Computed values

formula & space group & system & expt. & method & remark & result \\
\hline
tetragonal AlInP$_2$(112) [zincblende (110)] grown on rhombohedral NaScO$_2$(0001) & - & - & - & r2SCAN+rVV10 & - & work of separation 0.40 J/m2; minimum distance across the interface d$_{min}$ 2.77 angstrom; interface dipole Δ 1.90 eV \\
dimorphite (tetraarsenic trisulfide) & Pnma, orthorhombic & -1% biaxial strain parallel to (001) & - & DD-r2SCANH & doubtful: the cell may not be fully relaxed & calculated band gap E$_g$ 3.5 eV \\
tetragonal WCu$_4$ & I4/mmm, tetragonal & - & - & DFT-PBEsol & - & lowest q = 0 optical phonon frequency ν$_{opt}$ (minus sign if imaginary) 93.63 cm-1; ab-plane electron-phonon resistivity at 300 K 6.292 μΩ cm; phonon-limited electrical resistivity ρ$_c$ at 300 K 16.15 μΩ cm; electron-phonon coupling strength λ 0.267; electron mean free path λ (300 K) 14.30 nm \\
tetragonal Ga$_2$GeTe$_4$ & I$\bar{4}$, tetragonal & - & - & hybrid DFT (HSE06) & - & calculated lowest direct bandgap 1.62 eV; calculated band gap including spin-orbit coupling 0.59 eV; calculated smallest direct gap including spin–orbit coupling (SOC) 1.51 eV \\
monoclinic zirconia & - & Cl–F complex (Cl$_{\mathrm{O}}$–F$_{\mathrm{O}}$) & - & hybrid DFT (HSE06) & - & ε(0/2−) − E$_v$ 5.15 eV; E$_c$ − ε(0/2−) 0.05 eV \\
monoclinic Ta$_2$O$_5$ (tantalum pentoxide) & C2/m, monoclinic & - & - & r2SCAN+rVV10 and r2SCAN & - & centre of the most intense infrared absorption band 595 cm-1; integrated molar absorption coefficient of the strongest IR band 3746 km/mol; total infrared absorption intensity 15174 km/mol; max. polar LO freq. 1016 cm-1 \\
monoclinic Cs$_2$BiSbTe$_4$ & Pm, monoclinic & superlattice with 2/2 periodicity & - & DFT-PBEsol & - & electron effective mass m* 0.14 m₀ \\
Ca2MnF6 & P42/mnm & - & - & r2SCAN+U & - & magnetic moment 0.6 μ_B/atom \\
trigonal Rh$_3$Pt$_2$Ni & P3m1, trigonal & - & - & hybrid DFT (HSE06) & not the ground state & calculated band gap E$_g$ 0.0 eV \\
orthorhombic V$_5$MoCr$_6$ & Cmmm, orthorhombic & - & - & r2SCAN+SOC & - & MAE/V 0.012 MJ/m³; magnetocrystalline anisotropy (MCA) 0.0010 meV per magnetic atom; spin-only saturation magnetization μ₀M_s 0.25 T \\
4H-zinc sulfide & - & uniaxial strain ∥ [11$\bar{2}$0]: +1% & unstrained ZnS (4H, P63mc): band gap 3.85 eV & MVS & - & calculated band gap E$_g$ 3.4 eV \\
tetragonal Ca$_2$Ni$_3$PdAs$_4$ & P$\bar{4}$m2, tetragonal & - & - & DFT (r2SCAN) & - & unscreened intraband plasma energy 3.87 eV; smallest principal value of unscreened ħω_p 3.34 eV; lowest plasmon excitation energy 16.04 eV; negative of the ratio of the real to the imaginary part of the permittivity at 633 nm 0.69; opaque-surface solar absorptance α$_{sol}$ 41 %; daylight transmittance of a 10 nm film 47 % \\
tetragonal SrLa$_2$Te$_2$F$_4$ & I4/mmm, tetragonal & - & - & DFT-PBEsol & doubtful & total (electronic + ionic) dielectric constant 16 \\
orthorhombic CN & Pnnm, orthorhombic & at 16 GPa & - & HSE12s & - & volume per atom 6 Å³ per atom \\
rhombohedral MgZnTe$_2$ & R3m, rhombohedral & - & - & r2SCAN+rVV10 and r2SCAN & - & effective e$_{33}$ along the optimum direction 0.06 C/m2; maximum longitudinal piezoelectric strain coefficient 1.3 pC/N; max. shear d coefficient 3.2 pC/N; magnitude of d$_h$ 0.3 pC/N; maximum longitudinal g coefficient 16.8 mV m/N; square of the maximum thickness-mode electromechanical coupling factor 0.1 % \\
cubic Hf$_4$O & Pm$\bar{3}$m, cubic & - & - & hybrid DFT (HSE06) & without LO-TO splitting & maximum zone-center phonon frequency (no LO-TO splitting) 433 cm-1 \\
C5H5NO & P41212 & at 6 GPa & - & HSE06+D3 & - & electron effective mass m* 2.02 m₀ \\
orthorhombic Cs$_2$Te$_3$ & Cmc2$_1$, orthorhombic & p-type carriers & - & HSE06+SOC & - & thermopower S with 1e+18 carriers/cm³ at 300 K 670 μV/K; thermopower S with 1e+19 carriers/cm³ at 300 K 471 μV/K; thermopower S with 1e+20 carriers/cm³ at 300 K 274 μV/K; thermopower S with 1e+21 carriers/cm³ at 300 K 83 μV/K \\
trigonal AuMgBi & P3m1, trigonal & - & - & PET-OMat-S (machine-learned potential) & - & isotropic shear modulus μ (Hill approximation) 10.35 GPa; aggregate Young's modulus Y (VRH) 28.71 GPa; elastic stiffness coefficient c$_{11}$ 89.00 GPa; elastic stiffness coefficient c$_{12}$ 49.38 GPa; elastic stiffness coefficient c$_{13}$ 20.90 GPa; elastic stiffness coefficient c$_{33}$ 50.91 GPa \\
monoclinic Y$_4$NSeS$_2$ & P2/m, monoclinic & - & - & DFT (r2SCAN) & - & V$_{zz}$(N) -0.66 ×10²¹ V/m²; asymmetry parameter of the electric field gradient at N 0.17; N quadrupolar coupling magnitude 0.324 MHz; highest N NQR frequency 0.257 MHz; V$_{zz}$(Se) 3.64 ×10²¹ V/m²; asymmetry parameter of the electric field gradient at Se 0.74 \\
alpha-sodium antimony disulfide & - & - & - & DFT (r2SCAN) & - & Na root mean square displacement (1D RMSD) at 298 K 0.157 angstrom; Sb root mean square displacement (1D RMSD) at 298 K 0.129 angstrom; S root mean square displacement (1D RMSD) at 298 K 0.131 angstrom \\
tetragonal Co$_2$B (dicobalt boride) & I4/mcm, tetragonal & - & density 8100 kg/m³, or 8.1 g/cm³ & DFT (r2SCAN) & - & density ρ 8.28 g/cc; energy relative to the most stable decomposition products 9 meV atom⁻¹; cohesive energy 5.40 eV atom⁻¹; DOS at E$_F$ 0.41 per eV per atom \\
monoclinic LiBi$_3$S$_5$ & C2/m, monoclinic & - & - & DFT (r2SCAN) & - & average Li Bader charge 0.91 e; average Bi Bader charge 1.36 e; average S Bader charge -1.00 e \\
orthorhombic SrZnOSe & P2$_1$2$_1$2$_1$, orthorhombic & - & - & DFT (r2SCAN) & - & mean Bader basin volume V$_{Bader}$ of Sr 18.4 Å^3; mean Bader basin volume V$_{Bader}$ of Zn 12.4 Å^3; mean Bader basin volume V$_{Bader}$ of O 15.5 Å^3; mean Bader basin volume V$_{Bader}$ of Se 34.8 Å^3 \\